## Cu2CdGeTe4 (I-42m)
MACE-MPA-0+D3(BJ) (machine-learned potential) results
unit cell volume: 454.8 Å³
number of atoms in the cell: 16
volume per atom: 28.42 Å³

## SiSn (P-6m2)
PBEsol results
unit cell volume: 107.2 Å³
number of formula units Z: 2

## MoNb (P2/m)
PBEsol results
unit cell volume (6 atoms): 97.66 Å³

## BeRu2V (P4/mmm)
r²SCAN results
unit cell volume (4 atoms): 48.16 Å³
volume per atom: 12.04 Å³

## CaH2S2 (P-3m1)
r²SCAN+rVV10 results
conventional cell volume: 94.91 Å³
number of atoms in the cell: 5

## Ga3Zr5Sc (P63/mcm)
r²SCAN results
unit cell volume: 360.0 Å³
number of atoms in the cell: 18
volume per atom: 20.00 Å³

## InGaSb2 (P3m1)
PBEsol results
cell volume (4 atoms): 126.4 Å³
volume per atom: 31.59 Å³

## SnLa4Se3 (I4/mmm)
PET-OMat-S (machine-learned potential) results
unit-cell volume (Z = 2): 485.6 Å³

## AlSr2GeP (P21/m)
PET-OMAD-S (machine-learned potential) results
volume of the conventional unit cell: 277.5 Å³
number of formula units Z: 2

## Be2BaNa2F8 (R-3m)
HSE06 results
cell volume (hexagonal axes): 488.5 Å³
number of formula units Z: 3
volume per atom: 12.53 Å³

## Al2Ni6Y3 (Im-3m)
PBE results
unit cell volume: 707.1 Å³
number of formula units Z: 4

## PbSrBa2Se4 (P2/m)
PBEsol results
unit cell volume (8 atoms): 256.1 Å³
volume per atom: 32.02 Å³

## molybdenum monoarsenide (MoAs) (I41md)
SevenNet-0 (machine-learned potential) results
unit cell volume: 131.4 Å³
number of formula units Z: 4
volume per atom: 16.42 Å³

## SnNi2Sb (P-6m2)
MACE-MPA-0 (machine-learned potential) results
unit cell volume (Z = 1): 70.60 Å³

## Cu6ZrHf (R-3)
PBEsol results
unit cell volume (hexagonal axes, 24 atoms): 334.4 Å³

## IrTa (I41/amd)
LDA results
volume of the conventional unit cell: 122.9 Å³
number of atoms in the cell: 8